Computed values

MS2 predicts that L21 Fe2GaTi has a net moment of 0.77 μB/formula unit.
DFT-r2SCAN predicts that tetragonal Ga3N4Y (I-42m, #121) has a net moment of 0.00 μB/formula unit.
DFT-r2SCAN predicts that monoclinic RbC4O3N2H4Cl (P21/c, #14) has a net moment of 0.00 μB/formula unit.
r²SCAN+rVV10 gives monoclinic CsSe4Zr2 (P21/m, #11) a net moment of 0.00 μB/formula unit.
DFT-PBEsol predicts that tetragonal GeSbZr (P4/nmm, #129) has a net moment of 0.00 μB/formula unit.
DFT-r2SCAN gives ScCoBe4 (Cmmm) a net moment of 0.86 μB/formula unit.
HSE06+D3 predicts that trigonal PtS6Se2Sn3 (P-3m1, #164) has a net moment of 0.00 μB/formula unit.
DFT-r2SCAN gives triclinic B2CNaO5 (P1, #1) a net moment of 0.00 μB/formula unit.